* ZrHfSe6 (Pm, #6): r2SCAN+D3(BJ) unit cell volume 189.7 Å³, number of formula units Z 1, volume per atom 23.71 Å³
* TaRu2In (P4/mmm): DFT-HSE06 unit cell volume (Z = 1) 63.85 Å³
* FeRuBi2O6 (R3, #146): DFT-PBEsol (remark: not the ground state) unit cell volume (hexagonal axes) 363.1 Å³, number of formula units Z 3
* ErBaB2O6 (R-3, #148): OFR2 unit cell volume (hexagonal axes, Z = 3) 408.1 Å³
* MnPt2Fe3 (P4/mmm, #123): DFT-PBEsol unit cell volume (Z = 1) 78.15 Å³
* cubic CaF2: DFT (LDA) unit cell volume (Z = 4) 150.6 Å³, volume per atom 12.55 Å³
* zinc blende MgTe: DFT-PBEsol unit cell volume 267.2 Å³, number of atoms in the cell 8
* CuLu3O6 (P-1, #2): MACE-MPA-0+D3(BJ) (machine-learned potential) unit cell volume (10 atoms) 120.9 Å³
* Rb2TeBr5Cl (I4mm): DFT-r2SCAN unit cell volume 628.6 Å³, number of formula units Z 2
* In31MnP32 (P-43m, #215): DFT-r2SCAN unit cell volume 1639 Å³, number of atoms in the cell 64, volume per atom 25.61 Å³
* GaIn3P4 (R3m, #160): DFT-PBEsol unit cell volume (hexagonal axes) 576.1 Å³, number of formula units Z 3, volume per atom 24.00 Å³
* Ba2Mg3In4 (Cmce): DFT-r2SCAN unit cell volume 1070 Å³, number of formula units Z 4
* Pa3N4Te (R-3m): DFT-r2SCAN unit cell volume (hexagonal axes) 416.6 Å³, number of formula units Z 3
* PtLa2As2 (P6_3/mmc, #194): DFT-PBEsol unit cell volume (10 atoms) 245.7 Å³
* VWTiN3 (Imm2, #44): PET-OMat-S (machine-learned potential) unit cell volume (Z = 2) 115.7 Å³
* In5AlN3P3 (P31m, #157): DFT-PBE unit cell volume 237.9 Å³, number of formula units Z 1
* IrCr3 (Immm, #71): DFT-r2SCAN unit cell volume 96.90 Å³, number of atoms in the cell 8
* Sc4P2SbAsO16 (Immm): DFT-r2SCAN unit cell volume 497.7 Å³, number of atoms in the cell 48
* Nb2VTaO10 (P1, #1): DFT-PBE unit cell volume 193.2 Å³, number of formula units Z 1
* AlPd4Ge3 (Cm, #8): DFT-r2SCAN unit cell volume (Z = 2) 260.5 Å³
* LiIr (Pmmn): DFT-r2SCAN unit cell volume (4 atoms) 53.72 Å³
* IrLaO4 (P2_1/c, #14): DFT-r2SCAN unit cell volume 318.5 Å³, number of formula units Z 4
* AlPd2Ta (P4/mmm, #123): DFT-PBEsol unit cell volume 59.44 Å³, number of formula units Z 1
* Li2CsCl3 (P-4m2, #115): DFT (LDA) unit cell volume (6 atoms) 137.5 Å³
* rock-salt CaO (Fm-3m): rev-vdW-DF2 unit cell volume (8 atoms) 110.7 Å³
* LaLu3O4Bi4S8 (I4mm): SevenNet-0+D3(BJ) (machine-learned potential) unit cell volume (40 atoms) 840.0 Å³
* LuBN2 (R-3c, #167): DFT-r2SCAN unit cell volume (hexagonal axes, Z = 18) 753.1 Å³
* TiCu4S4 (I-42m, #121): r2SCANh unit cell volume 310.9 Å³, number of formula units Z 2
* Cr2V5Ta (I4/mmm, #139): DFT-PBEsol unit cell volume 209.0 Å³, number of atoms in the cell 16
* InBSb2 (R3m, #160): DFT-PBEsol unit cell volume (hexagonal axes) 306.9 Å³, number of formula units Z 3
* CuAlGaTe4 (P222): DFT (LDA) unit cell volume 197.1 Å³, number of formula units Z 1, volume per atom 28.16 Å³
* CoZr3Si3 (Cmcm, #63): DFT-r2SCAN unit cell volume 457.0 Å³, number of atoms in the cell 28